| compound | space group | system | method | remark | result |
|---|---|---|---|---|---|
| triclinic C₂₀H₁₆N₄O₁₆Pr₂ | P1̄, No. 2 | - | r²SCAN+rVV10 | 4f levels left out | theoretical rate of change of the minimum vertical gap with the natural logarithm of volume 0.57 eV; bulk modulus 33.8 GPa |
| Mg2Rh9Zn | P4/mmm | - | r²SCAN | - | Rh 4d PDOS per atom integrated over occupied states 8.4; barycentre of the filled part of the Rh 4d band referenced to the Fermi energy -2.48 eV; Zn 3d PDOS per atom integrated over occupied states 10; barycentre of the filled part of the Zn 3d band referenced to the Fermi energy -7.11 eV |
| tetragonal Ti₂NbBi | P4/mmm, No. 123 | - | HSE12s | - | lowest Γ-point phonon frequency excluding acoustic modes (imaginary reported as negative) 120.9 1/cm |
| TiNbCu4Al2 | P4/mmm | +1% biaxial strain in the (001) plane | PET-OMat-S (machine-learned potential) | - | ΔE vs. the undeformed cell 1.044 meV atom⁻¹; average in-plane stress (tensile positive) 1.202 GPa |
| orthorhombic SrBiSb | Cmcm, No. 63 | - | r²SCAN+rVV10 | - | hyperbolic bandwidth 0.70 eV; C* value in CIELAB colour space 10; L* value 77; color coordinate a* 5; CIELAB yellow-blue coordinate b* 8; minimum ħω_p over polarizations 1.21 eV |
| orthorhombic BaCu₂O₄ | Fmmm, No. 69 | - | r²SCAN+U | - | ΔHf -1.42 eV atom⁻¹ |
| beta-Gd₂B₄O₉(101̄) | - | terminated by BO over O | r²SCAN | - | position of filled surface states above the valence band edge 0.29 eV; E_CBM − ESS (lowest unoccupied surface state) 0.11 eV; isotropic surface stress f (tensile positive) 1.7 N/m |
| tetragonal LaIrGa₆ | P4/mmm, No. 123 | - | r²SCAN | - | ρ_calc 8.25 g/cm³; E_compound − E_competing phases 3 meV atom⁻¹; crystal binding energy relative to isolated atoms 4.08 eV atom⁻¹; electronic density of states at the Fermi level N(EF) 0.34 per eV per atom |
| orthorhombic BaP | Pbca, No. 61 | - | r²SCAN+rVV10 | - | energy separation ΔE to the next valence band 0.07 eV |
| orthorhombic Sr₄Au₃Zn | Pmm2, No. 25 | - | r²SCAN | - | compression modulus 38 GPa |
| Sc4Pt2PdNi | R-3m | at 4 GPa | PBEsol | - | D(E) averaged from about 0.2 eV below to about 0.2 eV above EF 0.666 states/eV per atom |
| Re(0001) on Ca-ended CaZrO3(010) (orthorhombic perovskite structure) | - | - | r²SCAN+rVV10 | this method failed a lab check: a work of adhesion's change between two substrates | interfacial work of separation 1.35 J/m²; work of adhesion (capped at twice the metal surface energy) 1.35 J/m²; contact angle 125 ° |